Computed values

compound & symmetry & case & functional & calculated band gap [eV] \\
\hline
rhombohedral CuScTe2 & R3m & - & TPSS & 0.30 \\
tetragonal AlNbW2 & P4_2/mmc & - & TM & 0.00 \\
hexagonal Fe6Ge4SiSn & P6/mmm & - & PBEsol+DMFT & 0.00 \\
C12H11CdN5O6 & P-1 & - & hybrid DFT (HSE06) & 4.47 \\
Mg2Cd2S3Te & R3m & - & hybrid DFT (HSE06) & 1.40 \\
MgCd2Te3 & C222 & C222 order with 13% unlike pairs & DD-RSH-CAM+SOC & 1.53 \\
tetragonal ordered KMgAs0.5P0.5 & P4mm & 1 + 1 superlattice & DFT-PBEsol & 1.44 \\
monoclinic ordered Rb0.4Na0.6Br & C2/m & +1% uniaxial strain along [001] & DFT (r2SCAN) & 4.68 \\
rhombohedral ordered KI0.375Br0.125Cl0.5 & R-3m & - & hybrid DFT (HSE06) & 5.03 \\
UReB3 & P63/mmc & +3.6% biaxial strain in the (0001) plane, other dimensions held & hybrid DFT (HSE06) & 0.00 \\
tetragonal ordered CuGa0.5Al0.5S2 & I-4 & - & ωB97X & 7.37 \\
orthorhombic AuClF3P & Pnma & - & hybrid DFT (HSE06) & 4.20 \\
monoclinic AlLiO6Si2 & C2/c & (001) surface, 7.4 Å film & HISS & 5.87 \\
tetragonal AgBaMg2Zn & I4mm & - & hybrid DFT (HSE06) & 0.00 \\
tetragonal Ag2GaS4Sr & I-42m & (100) surface, 10.1 Å film & DFT (r2SCAN) & 0.00 \\
tetragonal Br5Cl2Ge2Rb3 & I4/mmm & - & hybrid DFT (HSE06) & 1.34 \\